DFT results

Q: What does DFT (r2SCAN) give for the (0 1 0) surface of Ba2Sr4Hf3O10S2 (Cmce)?
A: The surface ionization energy is 5.1 eV.

Task: estimate the DFT (r2SCAN) result for the (110) surface of V4SiSe4S4 (F-43m) (ending in half a plane of Se2S2 over V, V2SiSe2S2, V and Se2S2, from the bulk band edges).
Answer: surface ionization energy 5.3 eV